| crystal | space group | theory | remark | result |
|---|---|---|---|---|
| BaCaSbH | P6₃mc | DFT-HSE06 | - | cell volume V 262.5 Å³; number of atoms in the cell 8 |
| CrAg₇ | I4/mmm | DFT-PBEsol | not the ground state | cell volume V (Z = 2) 265.1 Å³ |
| ReAs₂ | P6₃/mmc | DFT-r2SCAN | - | cell volume V 106.2 Å³; number of formula units Z 2 |
| LaCo | P6₃/mmc | DFT-r2SCAN | - | cell volume V (Z = 2) 93.60 Å³ |